Calculated properties

GaAlSb2 (space group P3m1); GGA-PBE; volume of the unit cell 121.6 Å³; number of formula units Z 1; volume per atom 30.40 Å³
SrPbO3 (strontium plumbate) (space group C2/m); r²SCAN; volume of the unit cell 329.3 Å³; number of atoms in the cell 20
CoAg3 (space group Pm-3m); GGA-PBE (remark: not the ground state); volume of the unit cell 65.89 Å³; number of atoms in the cell 4
GaAlN2 (space group R3m); MACE-MPA-0 (machine-learned potential); volume of the unit cell (hexagonal axes) 133.9 Å³; number of formula units Z 3
CsCl-type thallous bromide (space group Pm-3m); r2SCAN0; volume of the unit cell 63.92 Å³; number of formula units Z 1
SrFe4V2O12 (space group R3m); r2SCAN+U; volume of the unit cell (hexagonal axes) 724.5 Å³; number of formula units Z 3
Ti2MoFe (space group P2/m); GGA-PBEsol; volume of the unit cell 55.73 Å³; number of atoms in the cell 4; volume per atom 13.93 Å³
BaCdO2 (space group P3_121); BEEF-vdW; volume of the unit cell 248.5 Å³; number of atoms in the cell 12
BN (boron nitride) (space group P6_3/mmc); r2SCAN+rVV10; volume of the unit cell (4 atoms) 37.88 Å³
Zn4MnS5 (space group P3m1); r²SCAN; volume of the unit cell 399.0 Å³; number of atoms in the cell 20
TiSiO4 (space group F-43m); r2SCAN+rVV10; volume of the unit cell (24 atoms) 491.3 Å³
chopinite tribasic magnesium phosphate; r²SCAN; volume of the unit cell 276.4 Å³; number of formula units Z 2
RuWO5 (space group P4/mmm); MACE-MPA-0 (machine-learned potential); volume of the unit cell (Z = 2) 245.1 Å³; volume per atom 17.51 Å³
W2CoSi (space group F-43m); RPBE; volume of the unit cell (Z = 4) 226.6 Å³
brookite TiO2 (space group Pbca); r2SCAN+D3(BJ)-ATM; volume of the unit cell 255.9 Å³; number of atoms in the cell 24
TaPb2 (space group Fddd); r²SCAN; volume of the unit cell 1162 Å³; number of atoms in the cell 48; volume per atom 24.22 Å³
La8Sc2Sb2SeS3 (space group C2/m); GGA-PBEsol; volume of the unit cell 909.7 Å³; number of formula units Z 2
L12 Fe3Ge; PET-OMat-S (machine-learned potential); volume of the unit cell (Z = 1) 47.97 Å³
Ag5Pb2O6 (space group C2/m); r²SCAN; volume of the unit cell (Z = 2) 406.9 Å³
KCo2Se2 (space group I4/mmm); GGA-PBEsol; volume of the unit cell 188.8 Å³; number of formula units Z 2
V5W4 (space group I4/mmm); PET-MAD-S 1.6 (machine-learned potential); volume of the unit cell 263.4 Å³; number of atoms in the cell 18
W2Ru2Cu3Ni (space group Fmmm); GGA-PBEsol; volume of the unit cell 411.1 Å³; number of atoms in the cell 32
TlInSe2 (thallium indium diselenide) (space group I-4m2); HSEsol; volume of the unit cell 225.4 Å³; number of atoms in the cell 8; volume per atom 28.18 Å³
Zr2Si (dizirconium silicide) (space group I4/mcm); optB86b-vdW; volume of the unit cell (Z = 4) 229.9 Å³; volume per atom 19.16 Å³